DFT results

r²SCAN predicts that orthorhombic VIrSi (No. 62) has a modulus of the V atomic spin moment with SO coupling of 1.79 μB.
r²SCAN predicts that Ti2CrB2 (P4/mbm) has a maximum on-site magnetic moment of 1.46 μB, a saturation magnetization of 0.00 T, a magnitude of the spin polarisation of the Fermi-level density of states of 0.00 % and an energy advantage of parallel spin alignment over the best alternative arrangement of -63 meV per magnetic atom.
PBEsol gives TbCuGeH2 (P63/mmc) a bulk modulus B0 of 114 GPa.
OFR2 gives hexagonal Ba2PtCuSb2 (No. 187) an atomic volume of 28.7 Å^3/atom.
r²SCAN predicts that cubic ScIrGa3 (No. 221) has a second-order elastic constant C11 of 195 GPa, a second-order elastic constant C12 of 110 GPa and a second-order elastic constant C44 of 75.0 GPa.
r²SCAN+rVV10 gives rhombohedral CsAlH (No. 166) an E above hull of 62 meV/atom, a cohesive energy Ec of 2.44 eV per atom and a calculated density of 3.32 g cm⁻³.
PBEsol predicts that hexagonal Nb2Ir2SiGe (No. 187) has an elastic stiffness c33 of 431.9 GPa, an elastic stiffness c44 of 102.8 GPa, a largest normal-mode wavenumber at the simulation cell's Brillouin-zone center of 357.4 cm^-1, a Poisson's ratio (Voigt–Reuss–Hill average) of 0.312, a polycrystalline P-wave velocity of 5.637 km/s and a polycrystalline transverse sound velocity of 2.944 km/s.
r²SCAN predicts that Fe3Si (P63/mmc) has an imaginary part of the dielectric constant due to interband transitions at 0.5 eV of 62, an imaginary part of the dielectric constant due to interband transitions at 0.75 eV of 42, an imaginary part of the dielectric constant due to interband transitions at 1 eV of 29, an imaginary part of the dielectric constant due to interband transitions at 1.25 eV of 24, an imaginary part of the dielectric constant due to interband transitions at 1.5 eV of 21 and an imaginary part of the dielectric constant due to interband transitions at 2 eV of 24.
r²SCAN gives monoclinic ZrTiMn11 (No. 8) an E_form of 0.01 eV per atom.
r²SCAN gives BaSr3Ag (Pm-3m) a wavelength of the dip in R(λ) of 450 nm and a dip reflectance of 43 %.
r²SCAN predicts that tetragonal Y4ZrN5 (No. 87) has a second-order elastic constant C16 of 2.9 GPa.
r²SCAN+rVV10 gives triclinic HgGeS3 (No. 2) an E above hull of 15 meV/atom, a cohesive energy Ec of 3.13 eV per atom, a calculated density of 5.16 g cm⁻³ and a SOC-corrected formation energy of -0.324 eV per atom.
r²SCAN predicts that orthorhombic GaZr6N4 (No. 63) has a bulk modulus B0 of 194 GPa.
r²SCAN+rVV10 predicts that monoclinic Ba6PtS5 (No. 12) has an ω_max of 249 cm^-1, a frequency of the highest longitudinal optical (LO) mode at the Γ point of 249 cm^-1, a mean phonon frequency of 123 cm^-1, a ΘD from the first moment of the phonon DOS of 235 K, a widest phononic band gap of 25 cm^-1 and a zero-point energy correction of 22.8 meV/atom.
r²SCAN+rVV10 gives triclinic RbBiCl14 (No. 1) an electric field gradient Vzz at Rb of 1.42 ×10²¹ V/m², a Rb quadrupolar asymmetry parameter ηQ of 0.91, a magnitude of the Rb quadrupole coupling constant of 4.57 MHz, a frequency of the uppermost Rb NQR line of 2.58 MHz, an electric field gradient Vzz at Bi of -17.1 ×10²¹ V/m² and a Bi quadrupolar asymmetry parameter ηQ of 0.48.
r²SCAN gives monoclinic La4Co2Cd3 (No. 10) an atomic volume of 26.2 Å^3/atom.